Computed values

We ran HSE12+SOC on Hf1 In5 Lu2 [Cmmm] and found that its conventional cell volume is 376.8 Å³ and its number of formula units Z is 2.

When Ge1 Nb1 Ta1 [P3m1] is calculated with DFT-PBEsol, the volume of the unit cell is 54.02 Å³, the number of atoms in the cell is 3 and the volume per atom is 18.01 Å³.

We ran DFT (r2SCAN) on BaPd4F12 [Im-3m] and found that its volume of the unit cell is 567.8 Å³ and its number of formula units Z is 2.

When In1 O8 Rb1 Se2 [R-3] is calculated with hybrid DFT (HSE06), the conventional cell volume (hexagonal axes) is 609.1 Å³ and the number of atoms in the cell is 36.

When SrLuScO4 [Cmc21] is calculated with DFT (r2SCAN), the unit cell volume is 373.0 Å³ and the number of atoms in the cell is 28.

We ran SCAN+rVV10 on Ru3 W1 [I4/mmm] and found that its volume of the conventional unit cell (Z = 2) is 111.3 Å³ and its volume per atom is 13.91 Å³.

We ran mBEEF on Au1 B1 Ti1 [P-3m1] and found that its unit-cell volume (Z = 2) is 76.79 Å³.

We ran rev-vdW-DF2 on carbon dioxide (CO2) [Pbcn] and found that its cell volume (Z = 4) is 174.6 Å³.

We ran DFT-PBEsol on As1 O8 P1 Y2 [I-42d] and found that its unit-cell volume is 1257 Å³, its number of formula units Z is 4 and its volume per atom is 26.19 Å³.

When Fe2 Pt9 V1 [P4/mmm] is calculated with DFT (r2SCAN), the volume of the conventional unit cell is 176.7 Å³ and the number of formula units Z is 1.

When ordered Ba0.5Sr0.5TiO3 [Fm-3m] is calculated with DFT-PBEsol, the cell volume V (40 atoms) is 487.7 Å³ and the volume per atom is 12.19 Å³.

We ran SevenNet-l3i5 (machine-learned potential) on ordered ZnSn0.5Ge0.5As2 [I-4] and found that its unit cell volume is 400.3 Å³ and its number of atoms in the cell is 16.

When Cd3Be2S4Se [R3m] is calculated with MACE-MPA-0 (machine-learned potential), the volume of the conventional unit cell (hexagonal axes, 30 atoms) is 654.3 Å³.

When hafnium trialuminide (HfAl3) [Fmmm] is calculated with MACE-MPA-0 (machine-learned potential), the unit cell volume is 270.1 Å³, the number of formula units Z is 4 and the volume per atom is 16.88 Å³.

We ran MACE-MPA-0 (machine-learned potential) on Zr2Ga [I4/mcm] and found that its unit cell volume (Z = 4) is 244.1 Å³ and its volume per atom is 20.34 Å³.

We ran DFT (r2SCAN) on Cu1 In5 Ni2 [Imm2] and found that its unit cell volume (Z = 2) is 315.0 Å³ and its volume per atom is 19.69 Å³.

We ran MACE-MPA-0+D3(BJ) (machine-learned potential) on cadmium chloride (CdCl2) [R-3m] and found that its volume of the unit cell (hexagonal axes, 9 atoms) is 222.8 Å³.

We ran rev-vdW-DF2 on selenium disulfide (SeS2) [C2] and found that its unit cell volume is 144.2 Å³ and its number of formula units Z is 2.

We ran DFT (r2SCAN) on Fe2 O9 Sn1 Sr3 [P-3m1] and found that its unit cell volume is 179.5 Å³ and its number of formula units Z is 1.

We ran PET-OMAD-S (machine-learned potential) on Al2 C1 S1 [P-4m2] and found that its volume of the conventional unit cell is 60.66 Å³, its number of formula units Z is 1 and its volume per atom is 15.17 Å³.

We ran DFT (LDA) on Mo1 Ru1 [Pm-3m] (remark: doubtful) and found that its unit-cell volume is 28.90 Å³ and its number of formula units Z is 1.

We ran r2SCAN+rVV10 on Ba1 Mg4 Te5 [P213] and found that its unit cell volume (40 atoms) is 1393 Å³.

We ran PET-OMAD-S (machine-learned potential) on Hf2 O6 Pb1 Sr1 [Imm2] and found that its unit cell volume (Z = 2) is 271.3 Å³ and its volume per atom is 13.56 Å³.

We ran r2SCAN+D3(BJ) on S2 Sb6 Se6 Te1 [Cm] and found that its volume of the conventional unit cell (Z = 2) is 818.7 Å³.